Computed values

the titanium niobium indium carbide Ti4Nb2In3C3 in C2/c, no. 15 was studied in r2SCAN, where its average Bader volume of Ti equals 10.2 Å³, its average Bader volume of Nb equals 14.6 Å³, its average Bader volume of In equals 24.9 Å³ and its average Bader volume of C equals 12.9 Å³. Within r2SCAN, the Ca-Y-Ag compound CaY5Ag6 in Cmmm, no. 65 is found to have an unscreened free-carrier plasma energy ħω_p of 4.40 eV, a smallest principal Drude plasma energy ħω_p of 4.17 eV, a lowest bulk plasmon energy of 11.30 eV, a −ε1/ε2 at 633 nm of 0.83, a solar-weighted absorptance of an optically thick sample of 36 % and a luminous transmittance T_lum for a 10 nm thin film of 56 %.